Compound; Symmetry; Theory; Result
luzonite-type InGa3P4; P-43m; DFT-r2SCAN; "average vibrational frequency of the indium atoms 132 cm⁻¹; average vibrational frequency of the gallium atoms 174 cm⁻¹; average vibrational frequency of the phosphorus atoms 312 cm⁻¹"
orthorhombic SnB2S4; Cccm; r2SCAN shifted to the HSE06 gap; "n∞ 2.74; ε∞ 7.50; index of refraction n for 589 nm light 2.99; optical anisotropy Δn in the long-wavelength limit 0.109; birefringence (λ = 589 nm) 0.188; photon energy hν at the 1 per micron onset of direct absorption 2.87 eV"